Computed values

Na4Ba3P4 in Immm was studied in r2SCAN+rVV10, where its cell volume V equals 565.2 Å³ and its number of formula units Z equals 2.

Bi2GeMg in P-3m1, no. 164 was studied in r2SCAN+rVV10, where its volume of the unit cell (24 atoms) equals 677.0 Å³ and its volume per atom equals 28.21 Å³.

Within DFT (PBE), AlMg2Tl in F-43m, no. 216 is found to have a cell volume (Z = 4) of 368.9 Å³.

Within r2SCAN+U, Cr2CsF6 in P-1, no. 2 is found to have a unit-cell volume of 288.5 Å³ and a number of atoms in the cell of 18.

Fr2I5Li3 in C2/m, no. 12 was studied in PET-MAD-S 1.6+D3(BJ) (machine-learned potential), where its volume of the conventional unit cell (Z = 2) equals 779.3 Å³.

Within DFT (r2SCAN), Fe3LaO6 in C2, no. 5 is found to have a volume of the conventional unit cell (80 atoms) of 976.0 Å³.

BaCd3Pt in I4mm, no. 107 was studied in DFT (PBEsol), where its conventional cell volume (Z = 2) equals 250.0 Å³.

Within DFT (r2SCAN), CaO4Rb2Th in P2/m, no. 10 is found to have a cell volume (Z = 1) of 147.5 Å³.

Ba2Mg2OSb2 in I4/mmm, no. 139 was studied in N12, where its cell volume equals 371.0 Å³ and its number of formula units Z equals 2.

N3NbVZr in P6_322, no. 182 was studied in rSCAN, where its volume of the unit cell (Z = 2) equals 129.8 Å³ and its volume per atom equals 10.81 Å³.

Ga3BP4 in P-4m2 was studied in DFT (PBEsol), where its unit cell volume equals 141.8 Å³ and its number of atoms in the cell equals 8.

In3KS4 in I422, no. 97 was studied in r2SCAN+rVV10, where its cell volume (16 atoms) equals 396.0 Å³.

NRu4 in Pm-3m, no. 221 was studied in DFT (PBE), where its cell volume V equals 63.36 Å³ and its number of formula units Z equals 1.

Within r2SCAN+rVV10, Mg2N5S2Sm3 in P4/nmm, no. 129 is found to have a conventional cell volume (24 atoms) of 409.2 Å³.

Within r2SCAN+U, Ba4CaFe6LaO16 in P4/mmm, no. 123 is found to have a unit-cell volume (Z = 1) of 368.2 Å³.

Within DFT (PBEsol), Mg3SnZn2 in P4/mmm, no. 123 is found to have a cell volume of 116.1 Å³ and a number of formula units Z of 1.